Computed values

According to r²SCAN, trigonal MgBa2F6 (P-3m1) has a Ba-projected mean phonon frequency of 103 cm⁻¹, a Mg-projected mean phonon frequency of 362 cm⁻¹ and a F-projected mean phonon frequency of 253 cm⁻¹. According to r²SCAN, monoclinic TlLaSe2O6 (C2/c) has an average atomic basin volume of thallium from Bader analysis of 30.5 Å³, an average atomic basin volume of lanthanum from Bader analysis of 18.2 Å³, an average atomic basin volume of selenium from Bader analysis of 15.6 Å³ and an average atomic basin volume of oxygen from Bader analysis of 16.2 Å³. According to r²SCAN, NiPd3Si4 (P21/m) has a ρ(300 K) of 17.0 uOhm cm. According to r2SCAN+U, nordgauite (MnAl2(PO4)2F2·5H2O) has a ΔEf of -2.05 eV atom⁻¹. At the r²SCAN level, orthorhombic Ga5InNi2 (Immm) shows a n(Ni 3d) per atom summed over filled states of 8.9, a normalized first moment of the occupied Ni 3d projected density of states about EF of -2.28 eV, a n(In 5s) per atom summed over filled states of 1.2, a normalized first moment of the occupied In 5s projected density of states about EF of -5.05 eV, a n(In 5p) per atom summed over filled states of 1.7 and a normalized first moment of the occupied In 5p projected density of states about EF of -3.63 eV. At the r²SCAN level, tetragonal Ir2NiW (I4/mmm) shows an unscreened free-carrier plasma energy ħω_p of 5.40 eV, a minimum unscreened plasma energy over polarizations of 5.22 eV, an absorptance averaged over the solar spectrum in the opaque limit of 38 %, a luminous transmittance of a 10 nm thick film of 15 %, a hyperbolic bandwidth of 0.00 eV and a mean imaginary part of the interband dielectric function from 800 to 2500 nm of 46. According to r²SCAN, the (310) surface plane of monoclinic Sn3Cu3Ir4Zr4Sc3Sb4 (C2) (remark: may be polar) has a surface energy σ of 1.76 J/m^2. According to r²SCAN, monoclinic Ta4YbNa3O12 (Pm) has a n(O 2p) per atom summed over filled states of 5.0 and a normalized first moment of the occupied O 2p projected density of states about EF of -6.13 eV. According to r2SCAN with HSE06 band edges, a vacancy on the O sublattice in triclinic CaGe2O5 (P-1) (2i site at (0.07, 0.93, 0.25)) (remark: further charges may be stable) has a (2+/0) thermodynamic transition level above the valence band edge of 2.89 eV, a (2+/0) thermodynamic transition level below the conduction band edge of 1.73 eV, a (0/-) thermodynamic transition level above the valence band edge of 4.17 eV, a (0/-) thermodynamic transition level below the conduction band edge of 0.45 eV, a (-/2-) thermodynamic transition level above the valence band edge of 4.24 eV and a (-/2-) thermodynamic transition level below the conduction band edge of 0.38 eV. According to r2SCAN+rVV10, C4H6O4 (P21/c) has a ΔE(VB1–VB2) of 0.00 eV. According to r2SCAN+U, triclinic MgCoSn2V3P6O24 (P1) has a ΔEf of -2.39 eV atom⁻¹. At the r²SCAN level, tetragonal Al4Ni5Sc (P4/mmm) shows a maximum ρλ over the transport axes of 12.4 ×10⁻¹⁶ Ω m². At the the RPA on formation and cohesion (on r2SCAN's orbitals) level, tetragonal Ni9TiGe2 (P4/mmm) shows a cohesive energy E_coh from ACFDT-RPA of 4.53 eV atom⁻¹. At the PET-OMat-S (machine-learned potential) level, trigonal Ce2N2Se (P-3m1) (-3% equibiaxial strain in (0001), other strain components zero) shows a lowest ω_opt(Γ) (< 0 if imaginary) of 119.8 cm⁻¹. At the r2SCAN+rVV10 level, Y6Au2TeSe3 (C2/m) shows a n(Y 4d) per atom summed over filled states of 2.1, a normalized first moment of the occupied Y 4d projected density of states about EF of -2.98 eV, a n(Au 5d) per atom summed over filled states of 9.5, a normalized first moment of the occupied Au 5d projected density of states about EF of -5.10 eV, a n(Te 5s) per atom summed over filled states of 1.6 and a normalized first moment of the occupied Te 5s projected density of states about EF of -12.72 eV. At the r2SCAN+DMFT at 600 K level, cubic Tc4Ni3LaO12 (Im-3) (double counting: following, bands: r2scan, kelvin: 600) shows a proportion of states on the magnetic ions at the poorer edge of the DMFT band gap, defined as 0 if the gap is absent or set by a broad band of 0.00 %. At the vdW-DF3-opt2 level, monoclinic CuCdSe2O6 (P2_1/c) shows an a of 7.568 angstrom, a cell parameter along the b axis of 10.421 angstrom, a unit cell dimension c of 7.192 angstrom and a unit-cell angle β of 93.73 degrees. At the r²SCAN level, orthorhombic Ir2TbB2 (Fddd) shows a main component Vzz of the EFG tensor at B of 1.41 ×10²¹ V/m², a (Vxx − Vyy)/Vzz at the B site of 0.93, a B quadrupolar coupling constant CQ (absolute value) of 1.38 MHz and a highest nuclear quadrupole resonance frequency of boron of 0.783 MHz. At the r²SCAN level, orthorhombic AlCu2SrSi (Imm2) (remark: metallic, and in good metals electrons carry most of the heat) shows a Pugh ratio (K/G) of 1.74, a longitudinal speed of sound of 5.35 km/s, a sound velocity vT (shear mode) of 3.05 km/s, a vm of 3.39 km/s, a Debye temperature TD of 384 K and a minimum lattice thermal conductivity κ_min of 0.92 W/m-K. At the r²SCAN level, tetragonal K2RbH2F (I4/mmm) ((001) biaxial strain, ε = +1.5%) shows an E(ε) − E(0) of 1.424 meV/atom and a mean in-plane normal stress in the tension-positive convention of 0.654 GPa. According to r²SCAN, rhombohedral MoZrC2 (R-3m) has an absorptive part of the interband relative permittivity at 0.5 eV of 13, an absorptive part of the interband relative permittivity at 0.75 eV of 33, an absorptive part of the interband relative permittivity at 1 eV of 44, an absorptive part of the interband relative permittivity at 1.25 eV of 38, an absorptive part of the interband relative permittivity at 1.5 eV of 30 and an absorptive part of the interband relative permittivity at 2 eV of 16. According to r²SCAN, cubic SnIrV (F-43m) has a lowest ω_opt(Γ) (< 0 if imaginary) of 197.2 cm⁻¹, a lattice thermal conductivity (κxx + κyy + κzz)/3 at 300 K of 14.23 W/m-K and a direction-averaged lattice contribution to the thermal conductivity at 300 K with every element isotopically pure of 14.41 W/m-K. According to r²SCAN, clinopyroxene ZnSiO3 (at T = 300 K) has a lattice contribution to the thermal conductivity of 3.3 W/m-K, an isotopically pure lattice thermal conductivity of 3.3 W/m-K, a lattice thermal conductivity of a polycrystal with 100 nm grains of 2.8 W/m-K, a thermal diffusivity due to phonons of 1.3 mm²/s, a constant-volume volumetric heat capacity ρc_v of 2.52 MJ/(m³ K) and a heat-capacity-weighted anharmonic phonon linewidth as a percentage of frequency of 3.1. According to r2SCAN+rVV10 with HSE06 band edges, Sb2Te3 monolayer supported on Ag(110) (remark: this method failed a lab check: a barrier's change between two contacts, against spectra) has a Schottky barrier height for electrons of -0.310 eV and a Schottky barrier height for holes of 1.04 eV. At the r²SCAN level, monoclinic Bi2TeO6 (P2_1/c) shows an rms vibrational amplitude of bismuth along a single axis at T = 298 K of 0.104 angstrom, an rms vibrational amplitude of tellurium along a single axis at T = 298 K of 0.092 angstrom and an rms vibrational amplitude of oxygen along a single axis at T = 298 K of 0.116 angstrom. According to r²SCAN, tetragonal AgPt4Ba2Sb3 (P-4m2) has a ΔEf of -0.81 eV atom⁻¹. According to vdW-DF-C09, chalcopyrite AgAlS2 (I-42d) (-2% uniaxial strain along [001]) has an E(ε) − E(0) of 0.624 meV/atom and a uniaxial stress σ (positive in tension) of -0.461 GPa. According to r2SCAN, against HSE06's band edges, the Ru interstitial in β-Mo2HfO8 has a donor ionization energy ΔED from the conduction band edge of 0.68 eV, a deepest defect level measured from the nearest band edge of 2.06 eV and an energy of the defect's acceptor level (E_VBM = 0) of 3.87 eV. According to r²SCAN, hexagonal Sn2Zr (P6_222) has a DOS at the Fermi level (SOC included) of 0.43 per eV per atom. According to GGA-PBEsol, a Sb-for-Te substitution in orthorhombic Sc2Se2Te (Immm) (1-in-9 replacement) has a substitution energy E_sub of 1.66 eV. At the r²SCAN level, cubic ZnPdRhMg (F-43m) shows an ε′(633 nm) of -3.6 and an ε″(633 nm) of 18. According to r²SCAN, Hf7Te (Fm-3m) has a ΔEf of -0.08 eV atom⁻¹.